{"compound": "Eu3Ta2N6", "space_group": "I4/mmm", "method": "DFT-r2SCAN", "Re(ε) at 633 nm": 8.8, "imaginary part of the dielectric constant at a wavelength of 633 nm": 3.4}
{"compound": "AgLaSn", "space_group": "Pnma, orthorhombic", "method": "DFT-r2SCAN", "bare Drude plasma energy [eV]": 1.65, "minimum unscreened plasma energy over polarizations [eV]": 1.32, "ħω of the lowest plasmon [eV]": 11.93, "solar absorptance of an opaque sample [%]": 50, "luminous transmittance of a 10 nm thick film [%]": 24, "hyperbolic bandwidth [eV]": 0.00}
{"compound": "wurtzite BeO", "space_group": "P63mc, hexagonal", "system": "migration of the Ru interstitial, 1+ charge state, unpaired electrons: 1", "method": "DFT-HSE06", "E_m in the (0 0 1) plane [eV]": 1.25}
{"compound": "Br5CoCs3", "space_group": "I4/mcm, tetragonal", "system": "neutral Cs vacancy (V(Cs)), 8h site at (0.16, 0.66, 0), Cs-rich conditions", "method": "r2SCAN+U+rVV10", "defect formation energy [eV]": 5.2}
{"compound": "As2BaMg", "space_group": "Fmm2, orthorhombic", "system": "n-type conduction", "method": "HSE06+SOC", "Seebeck coefficient at 600 K and a carrier concentration of 1e+18 cm⁻³ [μV K⁻¹]": -27, "Seebeck coefficient at 600 K and a carrier concentration of 1e+19 cm⁻³ [μV K⁻¹]": -125, "Seebeck coefficient at 600 K and a carrier concentration of 1e+20 cm⁻³ [μV K⁻¹]": -81}
{"compound": "orthorhombic OPb", "system": "at 300 kelvin", "method": "r2SCAN+rVV10", "median velocity of phonons carrying heat along the best-conducting direction [km s⁻¹]": 1.6, "median lifetime of the phonons responsible for heat conduction along the easiest heat-flow direction [ps]": 8.5}
{"compound": "BaCuLaO3", "space_group": "Cmcm, orthorhombic", "method": "DFT-r2SCAN", "E_above_hull [meV per atom]": 41, "E_coh [eV/atom]": 5.65, "ρ [g/cc]": 5.65}
{"compound": "N4Sr3W", "space_group": "Pmn21, orthorhombic", "system": "n-type conduction", "method": "HSE06+SOC", "Seebeck coefficient at room temperature and a carrier concentration of 1e+18 cm⁻³ [μV K⁻¹]": -506, "Seebeck coefficient at room temperature and a carrier concentration of 1e+19 cm⁻³ [μV K⁻¹]": -309, "Seebeck coefficient at room temperature and a carrier concentration of 1e+20 cm⁻³ [μV K⁻¹]": -129, "Seebeck coefficient at room temperature and a carrier concentration of 1e+21 cm⁻³ [μV K⁻¹]": -27}
{"compound": "Cu2Mg3Rh", "space_group": "P4/mmm, tetragonal", "method": "DFT-r2SCAN", "ρ × λ (worst axis) [×10⁻¹⁶ Ω m²]": 11.3}
{"compound": "In3SbS6", "space_group": "P21/m", "method": "r2SCAN+rVV10", "calculated energy gap [eV]": 1.2}
{"compound": "C2GeV4Zn", "space_group": "P-6m2, hexagonal", "method": "DFT-r2SCAN", "R(450 nm) [%]": 46, "R(550 nm) [%]": 49, "R(633 nm) [%]": 58, "R(650 nm) [%]": 57}
{"compound": "cubic InSb(110)/rhombohedral CaPtF6(01-12) interface", "method": "r2SCAN+rVV10 with HSE06 band edges", "valence band offset (InSb relative to CaPtF6) [eV]": 4.01, "conduction band offset (InSb relative to CaPtF6) [eV]": -0.422}
{"compound": "CaMnTi2O6", "space_group": "P42mc", "method": "r2SCAN+U", "G [GPa]": 104, "modulus of elasticity [GPa]": 262, "Poisson's ratio (μ)": 0.27, "ρ [g/cc]": 4.41, "K [GPa]": 184, "universal elastic anisotropy (A_U)": 0.09}
{"compound": "PRuY", "space_group": "P-62m, hexagonal", "system": "Co at the Ru position (Co(Ru)), 1 in every 9 substituted", "method": "DFT-HSE06", "D(E) averaged from about 0.4 eV below to about 0.4 eV above E_F [states/eV per atom]": 0.223}
{"compound": "Cu6O8Pt", "space_group": "Immm, orthorhombic", "method": "r2SCAN+U", "G [GPa]": 30, "modulus of elasticity [GPa]": 83}
{"compound": "LaSb5Y4", "space_group": "Immm, orthorhombic", "method": "r2SCAN+rVV10", "Re(ε) at 633 nm": 8.8, "imaginary part of the dielectric constant at a wavelength of 633 nm": 11}
{"compound": "a-Y0.8Zr0.2O0.97N0.42/GaN insulator-semiconductor interface", "method": "r2SCAN with hybrid band edges", "remark": "a learned potential made the glass; this method failed a lab check: barrier for electrons", "conduction band offset (Y0.8Zr0.2O0.97N0.42 relative to GaN) [eV]": 1.024}
{"compound": "melt-quenched amorphous Ge46Te5Se49", "method": "r2SCAN+rVV10", "remark": "a learned potential made the glass", "high-frequency dielectric constant ε_∞": 10.8, "static permittivity ε_s": 20.3}
{"compound": "Sr2Zn2Al", "space_group": "C2/m", "method": "DFT-r2SCAN", "DOS at the Fermi level [per eV per atom]": 0.56}
{"compound": "NiAs-type CrTe", "space_group": "P63/mmc, hexagonal", "method": "DFT-PBEsol", "electron-phonon coupling strength in the minority spin channel": 0.36, "minority-spin transport electron-phonon coupling constant": 0.36}
{"compound": "Al2Mo4NbPt", "space_group": "Pm, monoclinic", "method": "DFT-PBEsol", "E_form [eV/atom]": -0.2}
{"compound": "Bi3GaIn4", "space_group": "C2/m, monoclinic", "method": "r2SCAN+rVV10", "bare Drude plasma energy [eV]": 6.61, "minimum unscreened plasma energy over polarizations [eV]": 5.22, "ħω of the lowest plasmon [eV]": 12.25, "plasmonic quality factor −ε_1/ε_2 at 633 nm": 1.3, "solar absorptance of an opaque sample [%]": 17, "luminous transmittance of a 10 nm thick film [%]": 14}
{"compound": "Cl12Cs2Mn3Y", "space_group": "R-3m, rhombohedral", "method": "r2SCAN+U+rVV10", "net magnetic moment μ [μ_B/atom]": 0.8}
{"compound": "Mn2RuIn", "space_group": "F-43m", "method": "DFT-PBEsol", "calculated energy gap [eV]": 0.0}